Calculated properties

CuBeSe2 [I-42d, no. 122] was studied in BEEF-vdW, where its conventional cell volume equals 311.7 Å³ and its number of atoms in the cell equals 16.

Pd2Ge [P63/mmc] was studied in PBEsol, where its conventional cell volume equals 87.66 Å³ and its number of atoms in the cell equals 6.

Within r2SCAN, Sc2ZrN2 [Immm, no. 71] is found to have a conventional cell volume of 141.9 Å³ and a number of atoms in the cell of 10.

Within r2SCAN, ordered Zr0.25Ti0.75N [Pm-3m, no. 221] is found to have a conventional cell volume of 82.28 Å³, a number of atoms in the cell of 8 and a volume per atom of 10.28 Å³.

HgSO4 (mercuric sulfate) [Pmn21, no. 31] was studied in HSE06, where its conventional cell volume equals 157.9 Å³, its number of atoms in the cell equals 12 and its volume per atom equals 13.16 Å³.

Within r2SCAN, Y5Sc4Ga4 [I4/m, no. 87] is found to have a conventional cell volume of 639.6 Å³, a number of atoms in the cell of 26 and a volume per atom of 24.60 Å³.

Zr3Nb2MoC6 [R3m, no. 160] was studied in r2SCAN, where its conventional cell volume (hexagonal axes, 36 atoms) equals 427.0 Å³.

CoNiSi4 [Pmmn, no. 59] was studied in SevenNet-l3i5 (machine-learned potential), where its conventional cell volume equals 155.6 Å³, its number of atoms in the cell equals 12 and its volume per atom equals 12.97 Å³.